Calculated properties

formula	space group	theory	result
C6H4N2S2	P21/c	r2SCAN+rVV10	E_hull 270 meV atom⁻¹; E_coh 4.99 eV atom⁻¹; volumetric mass density 1.68 g/cm³
F5FeRb2	Pnma, No. 62	r2SCAN+U	average Bader volume of Rb 24.4 Å³; average Bader volume of Fe 7.3 Å³; average Bader volume of F 15.0 Å³